r²SCAN+U predicts that the calcium manganese molybdenum oxide Ca2MnMoO6 (R-3, #148) has a cell volume V (hexagonal axes) of 694.8 Å³ and a number of formula units Z of 6.
MS-PBEl gives rhombohedral potassium metaniobate (R3m, #160) a conventional cell volume (hexagonal axes, 15 atoms) of 203.0 Å³.
GGA-PBE gives BaHf(BO3)2 (R-3m, #166) a volume of the conventional unit cell (hexagonal axes, Z = 3) of 401.7 Å³.
GGA-PBEsol predicts that Mg2Zn4S2TeSe3 (C2) has a unit cell volume of 559.8 Å³ and a number of atoms in the cell of 24.